Within WC, tetragonal TiRh4Zn2Ge (titanium rhodium zinc germanide) in P4/mmm (under biaxial strain of +2% in the (001) plane) is found to have an electronic DOS in a window of about ±0.2 eV centered on the Fermi energy of 0.344 states/eV per atom.

tetragonal intermetallic TiMn2Fe5 in I4/mmm was studied in DFT (r2SCAN) (remark: doubtful), where its electronic DOS in a window of about ±0.2 eV centered on the Fermi energy equals 0.764 states/eV per atom, its spin polarisation in the vicinity of the Fermi level equals -47.38 % and its largest atomic spin magnetic moment equals 3.605 μB.

A (11-20) slab of trigonal CaY2Te3 (calcium yttrium telluride) in P-3m1 (thickness t = 6.5 Å) was studied in DFT (PBEsol), where its electronic DOS in a window of about ±0.2 eV centered on the Fermi energy equals 0.420 states/eV per atom.

Within r2SCAN+SOC, ScTiIr2 in Cmmm (on the lattice of ScHfIr2) is found to have an electronic DOS in a window of about ±0.2 eV centered on the Fermi energy of 0.618 states/eV per atom and an average vF of 3.955 10⁵ m/s.

Within hybrid DFT (HSE06), a (100) slab of tetragonal intermetallic Mg5LaY2 in I4/mmm (thickness t = 7.9 Å) is found to have an electronic DOS in a window of about ±0.2 eV centered on the Fermi energy of 0.863 states/eV per atom.

Within vdW-DF2, hexagonal Zr5AlC2 (zirconium aluminum carbide) in P-6m2 is found to have an electronic DOS in a window of about ±0.2 eV centered on the Fermi energy of 0.471 states/eV per atom.

Within DFT (LDA), tetragonal intermetallic CuIn5 in P4/mmm (under biaxial strain of -3% in the (100) plane) is found to have an electronic DOS in a window of about ±0.2 eV centered on the Fermi energy of 0.414 states/eV per atom, a ΔE vs. the undeformed cell of 6.823 meV atom⁻¹ and a mean in-plane stress (negative in compression) of -1.849 GPa.

Within DFT (LDA), a (100) slab of tetragonal In2GaTe3 (indium gallium telluride) in I4/mmm (thickness t = 6.4 Å) is found to have an electronic DOS in a window of about ±0.2 eV centered on the Fermi energy of 0.352 states/eV per atom.